Calculated properties

formula; symmetry; functional; estimated depth of Ce³⁺'s 5d level below the conduction band [eV]
orthorhombic Gd1 K1 O4 Si1; Pnma, No. 62; PBEsol, at the ground state's structure; 0.14
tetragonal Ba2 H1 Lu1 O5 Zr1; I4mm, No. 107; r2SCAN+U, at the ground state's structure; 0.29
monoclinic H6 K3 Y1; P21/c, No. 14; r2SCAN+U, at the ground state's structure; 0.87
GdHO; F-43m; PBEsol, at the ground state's structure; 0.52